[r2SCAN+SOC] Cu3NbO4 (space group I-42m, #121) (remark: The undoped crystal's own electrons and holes change the coefficient by 10 μV/K or more up to 10²¹ per cm³ at 300 K, up to 10²¹ at 600 K and up to 10²¹ at 900 K, and the second set's often at heavier doping and lower temperature too. Those values, of which some even have their sign reversed, hang on the overlap, and on giving electrons and holes the same relaxation time. r2SCAN can close a real gap. HSE06 gives these bands a gap of 1.35 eV): Seebeck coefficient Sa of the undoped material at 300 K = -59 uV/K, Seebeck coefficient Sa of the undoped material at 600 K = -82 uV/K, Seebeck coefficient Sa of the undoped material at 900 K = -92 uV/K, undoped c-axis Seebeck coefficient at 300 K = -11 uV/K, undoped c-axis Seebeck coefficient at 600 K = -54 uV/K, undoped c-axis Seebeck coefficient at 900 K = -74 uV/K